Calculated properties

## Co$_{2}$MoAl (Fm$\bar{3}$m, No. 225), (110)-oriented surface
r²SCAN results
surface energy σ: 2.65 J m-2